Crystal	Symmetry	System	Functional	Remark	Result
monoclinic RbAgPuSe$_{2}$S	P2$_{1}$/m, monoclinic	-	r2SCAN+rVV10	-	calculated band gap 0.00 eV
orthorhombic Ni$_{2}$CuIn	Pmmm, orthorhombic	-	HSE06 hybrid DFT	-	calculated band gap 0.00 eV
rhombohedral Sc$_{4}$P$_{3}$	R$\bar{3}$m, rhombohedral	-	r2SCAN meta-GGA	-	states at the Fermi level per eV per atom of its element (Sc 3d) 0.47; states at the Fermi level per eV per atom of its element (P 3p) 0.031
orthorhombic potassium pentachloronitrosylruthenate(II) (K$_{2}$RuONCl$_{5}$)	Pnma, orthorhombic	-	r2SCAN shifted to the HSE06 gap	-	onset of direct absorption at 1 per μm 3.51 eV; calculated onset above band gap 0.15 eV; onset of direct absorption at 10 per μm 4.33 eV; direct absorption at 589 nm 0.00 per μm; efficiency of an ideal solar cell 0.5 μm thick by direct absorption 0.8 %
GeCl2Br2	C2/c	at 1.5 GPa	HSE06+D3	-	calculated band gap 4.61 eV
monoclinic Ca$_{3}$CoAs$_{4}$O$_{14}$	C2, monoclinic	-	r2SCAN+U	-	density 3.89 g/cm³; energy above competing phases 16 meV/atom
Na4Y3UTe8	No. 166	-	r2SCAN+rVV10	-	energy above hull 3 meV/atom; cohesive energy 4.19 eV/atom; density 5.32 g/cm³; formation energy with spin-orbit coupling -1.454 eV/atom
FeOCl-type titanium nitride iodide	-	native Ti interstitial ($\mathrm{Ti_{i}}$)	HSE06 hybrid DFT	further charges may be stable	transition level above valence band (+1/0) 0.55 eV; transition level below conduction band (+1/0) 0.00 eV